Computed values

Within r²SCAN+D4, Bi2Ge2AsTe5 [R-3m] is found to have a net moment per formula unit of 0.00 μB.
spinel-type HgAl2Se4 was studied in r²SCAN+rVV10, where its net moment per formula unit equals 0.00 μB.
Within r2SCAN, PbIn3O6 [R-3] is found to have a net moment per formula unit of 0.00 μB.
Within r2SCAN, MgTi5N6 [C2/m] is found to have a net moment per formula unit of 0.00 μB.
Within HSE06, Mn3WO6 [R-3] is found to have a net moment per formula unit of 0.00 μB.
Ta2Cr3Si [P6_3/mmc] was studied in PBE, where its net moment per formula unit equals 0.00 μB.
Within PBE, KCo2Se2 [I4/mmm] is found to have a net moment per formula unit of 2.11 μB.
Ba3Lu2O6 [Cmce] was studied in HSE06, where its net moment per formula unit equals 0.00 μB.
Within r2SCAN, Y3Zr2N4 [P-3m1] is found to have a net moment per formula unit of 0.00 μB.
CaFeSi2O6 [C2/c] was studied in LAK, where its net moment per formula unit equals 4.0 μB.
Within r2SCAN, Ti3Pt3CuSb2 [P3m1] (remark: the magnetic order is undecided) is found to have a net moment per formula unit of 0.94 μB.
Within r²SCAN+U+rVV10, MoSiO5 [P4/n] is found to have a net moment per formula unit of 0.00 μB.